First-principles data

Ni3Zn3Ga2 [Pmmm] was studied in r2SCAN meta-GGA, where its unit-cell volume (8 atoms) equals 98.99 Å³.
Within DFT (PBE), Li2NbBiO6 [R3] is found to have a unit cell volume (hexagonal axes) of 375.2 Å³ and a number of formula units Z of 3.